{"formula": "La2TiN2Te2", "sg": "I4/mmm", "xc": "DFT (PBEsol)", "unit cell volume (Z = 2) [Å³]": 286.3}
{"formula": "orthorhombic Nb3B4", "sg": "Immm", "xc": "PET-OMat-S (machine-learned potential)", "unit-cell volume (Z = 2) [Å³]": 148.5}
{"formula": "trigonal VPbCaCl6", "sg": "P-31c", "xc": "r2SCAN+U+rVV10", "unit cell volume [Å³]": 477.9, "number of atoms in the cell": 18}
{"formula": "tetragonal Zn2MgCdSe4", "sg": "P-42m", "xc": "WC", "cell volume V (8 atoms) [Å³]": 202.8}
{"formula": "trigonal Cd3STe2", "sg": "P31m", "xc": "Stillinger-Weber (force field)", "unit-cell volume [Å³]": 368.0, "number of atoms in the cell": 12}
{"formula": "tetragonal Mg4Sb2O", "sg": "I4/mmm", "xc": "r2SCANh", "unit cell volume [Å³]": 267.3, "number of formula units Z": 2}
{"formula": "rhombohedral AuAsO2", "sg": "R-3m", "xc": "DFT-LDA", "unit cell volume (hexagonal axes, Z = 3) [Å³]": 165.1, "volume per atom [Å³]": 13.76}
{"formula": "B2 BeNi", "xc": "DFT (r2SCAN)", "cell volume V (2 atoms) [Å³]": 17.34, "volume per atom [Å³]": 8.670}
{"formula": "tetragonal In3Ag4MgCa2", "sg": "P-4m2", "xc": "PET-MAD-S 1.6 (machine-learned potential)", "volume of the conventional unit cell [Å³]": 236.2, "number of atoms in the cell": 10}
{"formula": "monoclinic GaPt6La2", "sg": "C2/m", "xc": "DFT (PBEsol)", "unit-cell volume (Z = 2) [Å³]": 335.7}
{"formula": "monoclinic SnPbSTe", "sg": "Cm", "xc": "PET-OMat-S (machine-learned potential)", "unit cell volume (Z = 4) [Å³]": 488.4}
{"formula": "SrHF", "sg": "Pnma", "xc": "DFT (r2SCAN)", "volume of the conventional unit cell [Å³]": 196.6, "number of atoms in the cell": 12}